Simulation summary

- KCaGeCl₅ [C2/c]: r²SCAN + SOC valence spin splitting 0.00 meV, valence spin splitting coefficient α 0.00 eV Å, conduction spin splitting 0.00 meV, conduction spin splitting coefficient α 0.00 eV Å